crystal & symmetry & system & method & Sommerfeld coefficient γ in r2SCAN, with any correction for spin-orbit coupling [mJ/(mol K²)] \\
\hline
ZrNb2C3 & P-3m1 & spin-orbit: if heavy & r2SCAN with the coupling to phonons & 6.64 \\
MgAl3 & P4/mmm & spin-orbit: if heavy & r2SCAN with the coupling to phonons & 5.02 \\